Calculated properties

Formula  Theory  Remark  Result
NiAl(110)/Ti-terminated Ti2SnC(0001) interface  r²SCAN+rVV10  -  separation work 4.04 J/m^2; work of adhesion Wad (at most 2γ_metal) 4.00 J/m^2; angle of contact 0 deg; interface distance d_int 2.30 angstrom
P42/mnm GeO2(100) on I-42d CuBS2(101)  r²SCAN+rVV10  -  ideal work of separation (W_sep) 0.672 J/m^2; closest atomic contact across the interface 1.97 angstrom; interfacial dipole energy 0.591 eV
P-3m1 PtSe2(0001) grown on Pm-3m BaNbO3(111)  r²SCAN+rVV10  -  ideal work of separation (W_sep) 2.01 J/m^2; closest atomic contact across the interface 2.43 angstrom; work function of PtSe2 minus that of BaNbO3 0.862 eV
I4/mcm Co2B(110) grown on I4/mcm Zr2Si(101)  r²SCAN+rVV10  -  ideal work of separation (W_sep) 4.50 J/m^2; closest atomic contact across the interface 2.26 angstrom; work function of Co2B minus that of Zr2Si 1.57 eV
P21/m ZrSe3(001) grown on Pm-3m LaAlO3(110)  r²SCAN+rVV10  -  ideal work of separation (W_sep) 0.46 J/m^2; closest atomic contact across the interface 3.32 angstrom; interfacial dipole energy -0.35 eV
I4/mmm Ba3In2O6(001) grown on F-43m InP(100)  r²SCAN+rVV10  -  ideal work of separation (W_sep) 0.93 J/m^2; closest atomic contact across the interface 2.17 angstrom; interfacial dipole energy -1.85 eV
Pbcm PbO(100) on Pnma Ca2Si(001)  r²SCAN+rVV10  -  ideal work of separation (W_sep) 0.50 J/m^2; closest atomic contact across the interface 2.43 angstrom; interfacial dipole energy 0.06 eV
Pnma CaMnO3(010) grown on I-4 ZnGa2S4(100)  r²SCAN+rVV10  -  ideal work of separation (W_sep) 0.376 J/m^2; closest atomic contact across the interface 2.45 angstrom; interfacial dipole energy 1.32 eV
I-42m Cu2CdGeTe4(110) grown on Fm-3m SrCl2(110)  r²SCAN+rVV10  -  ideal work of separation (W_sep) 0.32 J/m^2; closest atomic contact across the interface 2.25 angstrom; interfacial dipole energy 1.17 eV
P21/m TiS3(101) grown on I4/mmm Bi2O2Se(101), fit 2  r²SCAN+rVV10  -  ideal work of separation (W_sep) 0.308 J/m^2; closest atomic contact across the interface 3.02 angstrom; interfacial dipole energy 0.473 eV
R-3c Ti2O3(01-12) grown on Fm-3m HfO2(110)  r²SCAN+rVV10  this method failed a lab check: work of separation  ideal work of separation (W_sep) 1.99 J/m^2
Pnma NiSi(111) on I41/amd Mo2N(001)  r²SCAN+rVV10  -  ideal work of separation (W_sep) 3.27 J/m^2; closest atomic contact across the interface 1.94 angstrom; work function of NiSi minus that of Mo2N 0.703 eV
Cmc21 Sr2Nb2O7(010) on F-43m InP(100)  r²SCAN+rVV10  -  ideal work of separation (W_sep) 0.643 J/m^2; closest atomic contact across the interface 2.24 angstrom; interfacial dipole energy -0.643 eV
Pmn21 Cu2HgSiS4(110) grown on P63/m Ba4Ta2O9(10-12)  r²SCAN+rVV10  -  ideal work of separation (W_sep) 0.72 J/m^2; closest atomic contact across the interface 1.61 angstrom; interfacial dipole energy 1.87 eV
Fm-3m TbAs(100) grown on P63/mmc Ti2AlN(0001)  r²SCAN+rVV10  -  ideal work of separation (W_sep) 2.60 J/m^2; closest atomic contact across the interface 2.56 angstrom; work function of TbAs minus that of Ti2AlN -0.90 eV
F-43m BAs(111)B grown on Cm ScAl3N4(010) [wurtzite (11-20)]  r²SCAN+rVV10  -  ideal work of separation (W_sep) 1.83 J/m^2; closest atomic contact across the interface 1.31 angstrom; interfacial dipole energy 2.04 eV
Pbcn BiVO4(010) grown on F-43m GaP(110)  r²SCAN+rVV10  -  ideal work of separation (W_sep) 0.56 J/m^2; closest atomic contact across the interface 1.92 angstrom; interfacial dipole energy -0.23 eV
P21/c As2S3(010) grown on Pm-3m BaSnO3(110)  r²SCAN+rVV10  -  ideal work of separation (W_sep) 0.731 J/m^2; closest atomic contact across the interface 1.86 angstrom; interfacial dipole energy 0.178 eV
Pm-3m VRh3(100) grown on Fm-3m Ni(100)  r²SCAN+rVV10  -  ideal work of separation (W_sep) 4.95 J/m^2; closest atomic contact across the interface 2.33 angstrom; work function of VRh3 minus that of Ni -0.12 eV
P63/mmc MnAs(10-10) grown on Fm-3m YSe(100)  r²SCAN+rVV10  -  ideal work of separation (W_sep) 1.31 J/m^2; closest atomic contact across the interface 2.81 angstrom; work function of MnAs minus that of YSe 2.18 eV
P213 FeSi(100) on Fd-3m Si(100)  r²SCAN+rVV10  -  ideal work of separation (W_sep) 3.22 J/m^2; closest atomic contact across the interface 2.24 angstrom; interfacial dipole energy -0.0909 eV
Fm-3m Ir(100) grown on Cmcm ScGe2(010)  r²SCAN+rVV10  -  ideal work of separation (W_sep) 5.10 J/m^2; closest atomic contact across the interface 2.51 angstrom; work function of Ir minus that of ScGe2 0.615 eV
R-3c Cr2O3(01-12) grown on Fm-3m HfO2(110)  r²SCAN+rVV10  -  ideal work of separation (W_sep) 2.16 J/m^2; closest atomic contact across the interface 1.93 angstrom; interfacial dipole energy 0.56 eV
Pnma Ru2Si(001) grown on Pm-3m SrTiO3(110)  r²SCAN+rVV10  this method failed a lab check: work of separation  ideal work of separation (W_sep) 1.79 J/m^2